DFT results

| formula | space group | system | theory | result |
|---|---|---|---|---|
| Mg2CoO4 | Fd-3m | - | r2SCAN meta-GGA | maximum on-site magnetic moment 3.02 μ_B; magnetization 0.00 T; lowest energy among non-FM spin configurations, referenced to FM -58 meV per magnetic atom |
| LiUF5 | No. 88 | - | r²SCAN+U | average volume of lithium atoms by Bader partitioning 2.9 Å3; average volume of uranium atoms by Bader partitioning 15.2 Å3; average volume of fluorine atoms by Bader partitioning 13.6 Å3 |
| Ti2Te3 | No. 148 | (10-10) biaxial strain, ε_∥ = +3%, ε_⊥ = 0 | DFT-LDA | density of states N(E) averaged over approximately E_F ± 0.2 eV 0.872 states/eV per atom |
| ZrNbAl4 | No. 216 | - | r2SCAN meta-GGA | formation energy per atom -0.48 eV/atom |